Simulation summary

1. Pd3Hg [P63/mmc, #194]: DFT (LDA) (remark: doubtful) density of states within about 0.4 eV of the Fermi energy 0.784 states/eV per atom
2. Ti3SiRu4 [Im-3m, #229]: DFT-PBEsol density of states within about 0.4 eV of the Fermi energy 0.183 states/eV per atom, G_VRH 128.0 GPa, Hill-averaged Young's modulus 327.8 GPa, frequency of the highest optical mode at Γ in the computed cell 320.1 cm^-1, ΔH_mix relative to TiRu (Pm-3m) and SiRu (Pm-3m) -78.95 meV atom⁻¹, isotropic Poisson ratio (VRH) 0.280
3. Ag [Fm-3m]: DFT-PBEsol density of states within about 0.4 eV of the Fermi energy 0.272 states/eV per atom, G_VRH 37.46 GPa, Hill-averaged Young's modulus 101.7 GPa, stiffness matrix element C11 146.3 GPa, stiffness matrix element C12 105.9 GPa, stiffness matrix element C44 56.57 GPa; vs experimental value: shear modulus 29 GPa (fcc), Young's modulus 76 GPa (fcc), C11 124 GPa (fcc, 298 K), C12 93 GPa (single crystal, 300 K), C44 46 GPa (fcc, single crystal)
4. Hf3Ge2 [P4/mbm, #127], neutral interstitial N (N(i)), cell size N_atoms = 30: DFT-PBEsol density of states within about 0.4 eV of the Fermi energy 0.492 states/eV per atom
5. TiPtSe4 [P-3m1, #164], neutral missing Se atom (v(Se)) (next to 3 Ti), cell size N_atoms = 24: rVV10 density of states within about 0.4 eV of the Fermi energy 0.452 states/eV per atom
6. AlB2Sb3 [Cmc21, #36], under 16 GPa pressure: DFT-PBE density of states within about 0.4 eV of the Fermi energy 0.120 states/eV per atom
7. La3ZnAg2 [P-3m1, #164]: DFT-PBE density of states within about 0.4 eV of the Fermi energy 1.052 states/eV per atom
8. SrCdO2 [P4/mmm]: DFT (LDA) (remark: doubtful) density of states within about 0.4 eV of the Fermi energy 0.027 states/eV per atom
9. NiOsAl2 [P4/mmm, #123]: DFT (LDA) density of states within about 0.4 eV of the Fermi energy 0.279 states/eV per atom
10. Yb2RbTlS2Se2 [R3m, #160], superlattice with a 2 + 2 repeat: DFT-PBEsol density of states within about 0.4 eV of the Fermi energy 1.345 states/eV per atom
11. Al4B4AsP5Sb2 [P1, #1]: DFT-PBEsol density of states within about 0.4 eV of the Fermi energy 0.170 states/eV per atom, ΔH_mix relative to Al2B2As3Sb (Cm) and Al2B2P3Sb (Cm) -1.392 meV atom⁻¹
12. CoCuGaAs [Pmn21, #31]: DFT (r2SCAN) density of states within about 0.4 eV of the Fermi energy 0.405 states/eV per atom